Simulation summary

crystal  symmetry  method  result
monoclinic SrCu2(TeO3)2Cl2  P21  r2SCAN meta-GGA  C44 42.5 GPa; C55 20.8 GPa; C66 23.5 GPa; C15 2.0 GPa; C25 -0.7 GPa; C35 -1.3 GPa
rhombohedral C12H24INaO6  R-3  r2SCAN+rVV10  C15 -1.8 GPa
monoclinic magnesium molybdenum oxide (MgMo2O7)  P21/c  r2SCAN meta-GGA  C46 -7.8 GPa
monoclinic CrW2Se4S2  Pc  r2SCAN+rVV10  C44 74.9 GPa; C55 16.6 GPa; C66 15.5 GPa; C15 -0.4 GPa; C25 -0.7 GPa; C35 -14.6 GPa